First-principles data

Formula & Symmetry & System & Functional & O adsorption energy (BEEF-vdW) [eV] \\
\hline
Co19Si8B4 & C2 & (111) facet & BEEF-vdW, on RPBE's structures & -1.01 \\